Simulation summary

Compound & Symmetry & System & Method & Remark & Result \\
\hline
antiperovskite BPbSc$_{3}$ & - & - & r2SCAN+SOC & The undoped crystal's own electrons and holes change the coefficient by 10 μV/K or more up to 10²¹ per cm³ at 300 K, up to 10²¹ at 600 K and up to 10²¹ at 900 K, and the second set's often at heavier doping and lower temperature too. Those values hang on the overlap, and on giving electrons and holes the same relaxation time. r2SCAN can close a real gap. HSE06 gives these bands no gap & relaxation-time-normalized electrical conductivity of the undoped crystal at 300 K 35 ×10¹⁸ per Ω m s; relaxation-time-normalized electrical conductivity of the undoped crystal at 600 K 41 ×10¹⁸ per Ω m s; relaxation-time-normalized electrical conductivity of the undoped crystal at 900 K 49 ×10¹⁸ per Ω m s \\
Ti3Nb & Amm2 & (010) surface, 9.5 Å film & DFT-r2SCAN & - & mean nearest-neighbour (NN) spacing 2.715 Å; slab thickness between the outermost nuclei 7.704 Å; shortest interatomic distance d$_{min}$ 2.661 Å \\
Sb$_{3}$SnZn$_{3}$ & R$\bar{3}$, no. 148 & - & r2SCAN+rVV10 & - & average net Bader charge per Zn atom 0.29 e; average net Bader charge per Sn atom 0.54 e; average net Bader charge per Sb atom -0.47 e \\
Mo$_{2}$Se$_{3}$Te$_{3}$W & - & neutral Te-on-Se antisite defect (next to 3 Mo) in a sheet, 27-atom cell, from the pure elements & DFT (LDA) & doubtful: it includes the strain energy of another functional's geometry & defect formation enthalpy ΔH$_{f}$ 0.6 eV \\
As$_{2}$OS$_{2}$ & P$\bar{1}$, no. 2 & - & r2SCAN+rVV10 & - & electron occupation of the 4s subshell per arsenic atom 1.7; centroid of the occupied As 4s PDOS (E$_{VBM}$ = 0) -9.34 eV; electron occupation of the 4p subshell per arsenic atom 2.1; centroid of the occupied As 4p PDOS (E$_{VBM}$ = 0) -3.75 eV; electron occupation of the 2p subshell per oxygen atom 4.8; centroid of the occupied O 2p PDOS (E$_{VBM}$ = 0) -4.17 eV \\
KCoBr4 & Fddd & - & r2SCAN+U+rVV10 & - & convex hull distance ΔE$_{hull}$ 154 meV per atom; ρ$_{calc}$ 3.30 g/cm³ \\
Ca$_{2}$CuGe$_{4}$Pd$_{3}$ & P$\bar{4}$m2, no. 115 & - & DFT-r2SCAN & - & plasma frequency ω$_{p}$ 5.30 eV; rms band velocity at the Fermi level 6.82 ×10⁵ m/s; resistivity–mean free path product (ρλ) 12.3 ×10⁻¹⁶ Ω m²; minimum plasma energy ħω_p 3.74 eV; maximum Drude plasma frequency 5.92 eV; ρ$_{0λ}$ along the best axis 9.60 ×10⁻¹⁶ Ω m² \\
F$_{6}$NaRb$_{2}$Tl & Fm$\bar{3}$m, no. 225 & - & DFT-HSE06 & - & theoretical E$_{g}$ (direct) 5.69 eV; theoretical band gap including spin-orbit coupling 5.67 eV; theoretical SOC-corrected minimum direct gap 5.67 eV \\
C12H16N6O20Zn & P-1 & - & r2SCAN+rVV10 & - & convex hull distance ΔE$_{hull}$ 485 meV per atom; cohesive energy 4.46 eV/atom; ρ$_{calc}$ 2.04 g/cm³ \\
(011)-oriented alpha-caesium pentaborate surface & - & terminated by B over O, from the bulk band edges & DFT-r2SCAN & - & surface ionization energy 7.8 eV \\
Hf$_{2}$SnZn$_{2}$ & Cmmm, no. 65 & - & DFT-r2SCAN & - & interband contribution to ε$_{2}$ at 3 eV 16; interband contribution to ε$_{2}$ at 5 eV 11 \\
Ga$_{2}$La$_{2}$O$_{8}$PbSr & P2$_{1}$, no. 4 & - & DFT-r2SCAN & - & mean atomic volume 15 A^3/atom \\
amorphous SnO$_{2}$-In$_{2}$O$_{3}$-Al$_{2}$O$_{3}$ (molar ratio 77.3:11.7:11) & - & - & r2SCAN with HSE06's shift & a learned potential made the glass & n at 633 nm 2.025 \\
Fm$\bar{3}$m Co(110)/Fm$\bar{3}$m Rb$_{2}$TeCl$_{6}$(110) interface, lattice match 4 & - & - & r2SCAN+rVV10 & - & shortest nearest-neighbour distance across the interface 2.27 Å; interface dipole -0.917 eV \\
AsIn$_{4}$PSb$_{2}$ & Pmm2, no. 25 & -0.5% biaxial strain in the (001) plane & PET-OMat-S+D3(BJ) (machine-learned potential) & without LO-TO splitting & ω$_{max}$(Γ) 279 cm⁻¹ \\
P4/mmm CoPt(001)/Pm$\bar{3}$m SrTiO$_{3}$(100) interface & - & - & r2SCAN+rVV10 & this method failed a lab check: work of separation & work of interfacial separation 2.90 J/m² \\